Computed values

crystal; symmetry; functional; result
CdSnPAs; Cc; LDA; "conventional cell volume 415.4 Å³; number of formula units Z 4; volume per atom 25.96 Å³"
lutetium niobium nitride LuNbN2; P6_3/mmc; GGA-PBEsol; "conventional cell volume 91.42 Å³; number of formula units Z 2"
sodium vanadium bromide NaV5Br12; P1; r²SCAN+U+rVV10; conventional cell volume (Z = 1) 470.9 Å³
Au2O3Se3S; P1; r²SCAN+rVV10; "conventional cell volume 911.2 Å³; number of formula units Z 5"
ecandrewsite (zinc metatitanate); -; r²SCAN+D3(BJ)-ATM; "conventional cell volume (hexagonal axes, 30 atoms) 306.9 Å³; volume per atom 10.23 Å³"
W14TaMo intermetallic; I-42m; PET-OMat-S (machine-learned potential); "conventional cell volume (32 atoms) 528.6 Å³; volume per atom 16.52 Å³"
cesium niobium nitride CsNbN2; Fd-3m; r²SCAN; conventional cell volume (Z = 8) 703.4 Å³
manganese nickel antimonide MnNi3Sb2; R-3m; r²SCAN+rVV10; "conventional cell volume (hexagonal axes) 288.9 Å³; number of atoms in the cell 18; volume per atom 16.05 Å³"
K3FeO5; I4/mcm; r²SCAN+U; conventional cell volume (Z = 4) 606.2 Å³
W2RuAl5 intermetallic; P4/mmm; GGA-PBEsol; "conventional cell volume (Z = 1) 118.0 Å³; volume per atom 14.75 Å³"
barium zinc sulfide BaZnS2; R-3m; GGA-PBEsol; conventional cell volume (hexagonal axes, Z = 3) 428.6 Å³
ZrNiCu; I4mm; r²SCAN; "conventional cell volume 88.55 Å³; number of formula units Z 2; volume per atom 14.76 Å³"
C17H15BrO2; P2_1; r²SCAN+rVV10; "conventional cell volume 667.8 Å³; number of atoms in the cell 70"
ZrGe2Si3N8; C2/m; LDA; "conventional cell volume (Z = 2) 272.3 Å³; volume per atom 9.725 Å³"
zirconium tantalum tungsten carbide Zr2TaW3C3; P4/mmm; r²SCAN; "conventional cell volume (9 atoms) 123.2 Å³; volume per atom 13.69 Å³"
La2GeBr2; P-3m1; MACE-MPA-0+D3(BJ) (machine-learned potential); conventional cell volume (Z = 1) 161.0 Å³